Crystal, Symmetry, Theory, Result, measured
Y2P, R-3m, r2SCAN+rVV10, D_calc 4.21 g/cm3; energy relative to competing phases 67 meV per atom; atomization energy per atom 5.27 eV/atom; DOS(EF) 0.80 per eV per atom, -
BaAg2ZrS4, I222, r²SCAN, D_calc 4.69 g/cm3; energy relative to competing phases 54 meV per atom; atomization energy per atom 4.48 eV/atom, -
BaSbS2F, P2_1, r2SCAN+rVV10, D_calc 4.45 g/cm3; energy relative to competing phases 7 meV per atom; atomization energy per atom 4.41 eV/atom, -
Cs3NiCl5, I4/mcm, r2SCAN+U+rVV10, D_calc 3.52 g/cm3, -
Ag2ThP2, P-3m1, r²SCAN, D_calc 8.03 g/cm3; energy relative to competing phases 2 meV per atom; atomization energy per atom 4.46 eV/atom, -
HfZnN2, P3m1, r²SCAN, D_calc 9.37 g/cm3; energy relative to competing phases -69 meV per atom; atomization energy per atom 5.53 eV/atom, -
rock salt SrSe, Fm-3m, GGA-PBEsol, D_calc 4.652 g/cm3; average distance from each atom to its closest neighbor 3.098 angstrom; a-axis lattice constant 6.196 angstrom; average distance from the Se site to its 6 nearest neighbors 3.098 angstrom, "density = 4.54 g/cm³, a = 6.23 Å (cF8)"
Y2PS, R-3m, r²SCAN, D_calc 4.53 g/cm3; energy relative to competing phases -5 meV per atom; atomization energy per atom 5.79 eV/atom; DOS(EF) 0.31 per eV per atom, -